First-principles data

We ran DFT (r2SCAN) on WPd5Au4 in P4/mmm and found that its average volume of tungsten atoms by Bader partitioning is 14.2 Å³, its average volume of palladium atoms by Bader partitioning is 15.2 Å³ and its average volume of gold atoms by Bader partitioning is 17.3 Å³. When Ti2Mn3Sb in P-3m1 (double counting: fixed, bands: pbesol, kelvin: 600) is calculated with PBEsol+DMFT at 600 K with a fixed double counting, paramagnetic, the PM-state E_gap (DMFT) is 0.0 eV, the mass enhancement m*/m from DFT+DMFT is 1.79, the linear specific-heat coefficient γ (DMFT, per f.u.) is 25.8 mJ/(mol K²), the largest long-time local moment (z component, paramagnetic DMFT) is 0.96 μ_B and the highest DMFT-calculated instantaneous local moment along the quantization axis is 2.12 μ_B. When Li2S2O7 in Pnma is calculated with DFT (r2SCAN), the formation energy is -1.77 eV/atom. When BaZnCl4(001) in Pbcn (3.4-Å-thick slab) is calculated with DFT (r2SCAN), the surface ionization potential (IP) is 7.59 eV. When Ni14IrSn in Amm2 is calculated with DFT (r2SCAN), the V/N is 11.4 Å^3/atom. We ran DFT (r2SCAN) on BaIn3Ga in I4mm and found that its computed E_gap is 0.00 eV. We ran DFT (r2SCAN) on a random solid solution of Ni21Sn2P4.333B1.667 in Fm-3m and found that its formation energy is -0.36 eV/atom. When Sr3Mn2WO9 in P-3m1 is calculated with r2SCAN+U, the bulk modulus K is 159 GPa. When Zn3Al in C2/m is calculated with DFT (r2SCAN), the width of the hyperbolic region is 0.00 eV and the mean interband ε″ (800–2500 nm) is 50. We ran hybrid DFT (HSE06) on Sc4CuAuZnAl in R-3m (2/2 SL) and found that its computed E_gap is 0.00 eV. When CaInF5 in C2/c is calculated with DFT (r2SCAN), the specific heat at constant volume at 298 K is 0.604 kJ/(kg K). When the neutral Sc vacancy in cubic ScB12 (Sc-rich) is calculated with DFT (r2SCAN), the formation energy before relaxation is 5.87 eV and the variation of the total magnetic moment is 0.0 μ_B. We ran r2SCAN+rVV10 on a-Hf19.8Al12.4Si3.2O64.6 (remark: a learned potential made the glass) and found that its density ρ is 6.97 g cm⁻³. When YbSb2S4 in Pnma is calculated with DFT (r2SCAN), the elastic stiffness constant C11 is 49.3 GPa, the elastic stiffness constant C12 is 29.0 GPa, the elastic stiffness constant C13 is 8.1 GPa, the elastic stiffness constant C22 is 82.8 GPa, the elastic stiffness constant C23 is 25.8 GPa and the elastic stiffness constant C33 is 38.7 GPa. When C20H28Na2O26Zn in C2/m is calculated with r2SCAN+rVV10, the zz component of the Na electric-field-gradient tensor in its principal axis system is 0.99 ×10²¹ V/m², the asymmetry parameter of the electric field gradient at Na is 0.29, the magnitude of CQ(Na) is 2.50 MHz, the maximum sodium nuclear quadrupole resonance (NQR) frequency is 1.27 MHz, the zz component of the Zn electric-field-gradient tensor in its principal axis system is -0.47 ×10²¹ V/m² and the asymmetry parameter of the electric field gradient at Zn is 0.19. We ran hybrid DFT (HSE06) on In2GaAl3As6 in P3m1 and found that its computed E_gap is 1.10 eV.